First-principles data

In1 O4 W1 (P2₁/c, no. 14) by DFT (r2SCAN) → shortest interatomic distance 1.921 angstrom